We ran r2SCAN on hexagonal BHf<sub>3</sub> in P-6m2 and found that its unit cell volume is 1408 Å³ and its number of formula units Z is 20.
When tetragonal Ag<sub>4</sub>La<sub>5</sub>Zn in P4/mmm is calculated with PBEsol, the unit cell volume (10 atoms) is 261.2 Å³.
We ran r2SCAN on rhombohedral Cu<sub>3</sub>MgS<sub>2</sub>Se<sub>2</sub> in R3m and found that its unit cell volume (hexagonal axes, 24 atoms) is 477.9 Å³ and its volume per atom is 19.91 Å³.
When monoclinic B<sub>8</sub>Co<sub>4</sub>FeV in C2/m is calculated with PBEsol, the unit cell volume is 211.5 Å³ and the number of atoms in the cell is 28.
We ran r2SCAN on tetragonal CoNbY in P4/nmm and found that its unit cell volume is 119.3 Å³, its number of atoms in the cell is 6 and its volume per atom is 19.88 Å³.
We ran r2SCAN+D3 on rhombohedral elemental selenium (Se) in R-3 and found that its unit cell volume (hexagonal axes) is 493.0 Å³ and its number of atoms in the cell is 18.
We ran SevenNet-l3i5 (machine-learned potential) on hexagonal AuNi<sub>3</sub>Sn<sub>2</sub> in P6/mmm and found that its unit cell volume (6 atoms) is 103.4 Å³.
When Ni7O8 in Fm-3m is calculated with r2SCANh, the unit cell volume is 562.8 Å³ and the number of atoms in the cell is 60.